Computed values

r²SCAN+rVV10 gives amorphous Hf76Mg19La5 oxide (remark: a learned potential made the glass) a ρ of 8.51 g/cm3.
r2SCAN gives Zr2Ta2CN (P3m1) a heat of formation of -0.93 eV/atom.
r2SCAN predicts that the (10-11) face of Ti-Ru compound Ti4Ru3 (R-3) has an E_surf of 2.67 J m-2.
r2SCAN predicts that AlCuSeS (I212121) (at T = 300 K) has a median heat-carrier MFP of 140 nm, a thermal-conductivity-weighted median phonon group velocity of 2.6 km/s and a median relaxation time of heat-carrying phonons of 51 ps.
r²SCAN+rVV10 gives Al3In4LiAs6Te2 (P-4m2) a bulk modulus K of 53 GPa.
r2SCAN gives the Mg-Mn-Pd-Au compound MgMnPdAu (F-43m) an average partial charge on magnesium by Bader partitioning of 1.61 e, an average partial charge on manganese by Bader partitioning of 0.86 e, an average partial charge on palladium by Bader partitioning of -1.04 e and an average partial charge on gold by Bader partitioning of -1.44 e.
r2SCAN gives NaTbGeO4 (Pnma) (at 300 K) a percentage ratio of third-order to harmonic forces under classical thermal sampling of 16, a percentage contribution of four-phonon processes to the scattering of heat-carrying phonons of 5 and a coherences' conductivity κC as a percentage of total lattice thermal conductivity of 7.
PET-OMat-S (machine-learned potential) gives iron digermanide (I4/mcm) (uniaxially strained by -1.6% along [001]) (remark: without LO-TO splitting) a highest phonon wavenumber at q = 0 (without LO–TO splitting) of 304 1/cm.
r²SCAN+U gives Sc7V9O24 (scandium vanadium oxide) (P1) an E above hull of 13 meV per atom and a mass density of 4.35 g/cm3.
r²SCAN+rVV10 predicts that the Pm-3m TmAu(110)/Fm-3m CrN(100) interface (remark: this method failed a lab check: work of separation) has a work of interfacial separation of 2.22 J m-2.
r2SCAN gives CsCa(CO3)2 (C2/c) a Cs 5p orbital occupancy per atom of 6.0, a centroid of the occupied Cs 5p PDOS (EF = 0) of -6.41 eV, a C 2p orbital occupancy per atom of 1.3, a centroid of the occupied C 2p PDOS (EF = 0) of -6.04 eV, an O 2p orbital occupancy per atom of 4.8 and a centroid of the occupied O 2p PDOS (EF = 0) of -3.26 eV.
r²SCAN+rVV10 with HSE06 band edges predicts that the sulfur vacancy in 3R-molybdenum disulfide (R3m) (at (0, 0, 0.42), Wyckoff 3a) has a zero-phonon line for hole capture in charge state -1 of 0.94 eV, a reorganization energy for hole capture by the q = -1 defect of 0.08 eV, a free-to-bound emission peak (radiative hole capture, initial q = -1) of 0.87 eV and a FWHM at 300 K of the luminescence from hole capture by a centre of charge -1 of 0.15 eV.
PBEsol predicts that TlAgGeF6 (P312) has a lowest zone-center optical phonon frequency (negative if imaginary) of 15.47 1/cm, an average electronic part of the relative permittivity of 2.485, a long-wavelength index of refraction (isotropic average) of 1.576 and an optical birefringence (extraordinary minus ordinary) of -0.032.
r²SCAN+rVV10 gives PdCu4Sb (palladium copper antimonide) (F-43m) (at 12 gigapascals) an average volume per atom of 12.7 Å^3/atom.
r2SCAN predicts that rubidium bismuth molybdate (P21/c) has an effective mass of electrons along the crystallographic c axis of 1.0 mₑ, a me* along b of 10 mₑ and an effective electron mass along a* of 47 mₑ.
r2SCAN predicts that Tb3Au3Sb4 (terbium gold antimonide) (I-43d) (at T = 600 K) has a lattice heat conductivity of 0.71 W/(m·K), a κ_lat without phonon-isotope scattering of 0.72 W/(m·K), a phonon thermal conductivity for a grain size of 100 nm of 0.55 W/(m·K), a phonon thermal diffusivity Dph of 0.42 mm²/s, a CV per unit volume of 1.70 MJ/(m³ K) and a Cv-weighted anharmonic phonon linewidth as % of frequency of 3.5.
r2SCAN gives CaCrMnP2 (I-4m2) a shortest Cr–P bond length of 2.39 Å, a shortest Mn–P bond length of 2.39 Å and a shortest Ca–P bond length of 3.16 Å.
r²SCAN+rVV10 gives the Ni-Cu-Bi compound Ni2CuBi4 (Cmcm) an average interband contribution to Im(ε) in the 800–2500 nm range of 32.
r²SCAN+rVV10 predicts that the (100) surface of Au3F8 (P21/c) (ending in F over F, F and Au, from the bulk band edges) has a surface ionization energy of 8.26 eV.
MACE-MPA-0 (machine-learned potential) gives the Sr-Co-Cu compound Sr2CoCu (R3m) a lowest zone-center optical phonon frequency (negative if imaginary) of 72.92 1/cm.
HSE06 gives KRb3Pd2H4 (potassium rubidium palladium hydride) (Amm2) (uniaxially strained by -1.6% along [010]) an average volume per atom of 23.4 Å^3/atom.
r2SCAN gives Ni2Sm3B2N3 (I4/mmm) a phonon-limited resistivity at 300 K along the most conductive direction (r2SCAN) of 29.36 uOhm cm, a ratio of the largest to the smallest principal resistivity calculated with r2SCAN of 1.89, a phonon-limited resistivity at 77 K from the Ziman formula (r2SCAN) of 2.66 uOhm cm, a temperature coefficient of resistivity (TCR) due to electron-phonon scattering at 300 K of 0.451 % per K, a τ_Drude (300 K, r2SCAN) of 10.4 fs and an unscreened plasma frequency ωp from the r²SCAN functional of 3.68 eV.
r²SCAN on a learned potential's paths gives boron vacancy diffusion in Ti5B6 (titanium boride) (Cmmm) (path: the easiest that leads in all three directions) an activation energy for migration in all three dimensions of 5.99 eV.
r2SCAN predicts that the Mg-Ag-Zn compound MgAg6Zn5 (Immm) has an imaginary dielectric function ε2 (interband only) at 0.5 eV of 51, an imaginary dielectric function ε2 (interband only) at 0.75 eV of 12, an imaginary dielectric function ε2 (interband only) at 1 eV of 4.2, an imaginary dielectric function ε2 (interband only) at 1.25 eV of 2.1, an imaginary dielectric function ε2 (interband only) at 1.5 eV of 1.3 and an imaginary dielectric function ε2 (interband only) at 2 eV of 3.7.